CdMg<sub>2</sub>S<sub>2</sub>Te (space group Cmc2<sub>1</sub>, #36), ε<sub>biax</sub> = +4.5% in the (001) plane, all other strains zero
functional: PBEsol
energy relative to the unstrained structure: 33.63 meV atom⁻¹
mean in-plane stress σ<sub>∥</sub> (positive = tensile): 4.276 GPa

Li<sub>8</sub>TeSe<sub>3</sub>O<sub>16</sub> (space group P2, #3)
functional: PET-OMat-S (machine-learned potential)
mean atomic volume: 10.4 Å³/atom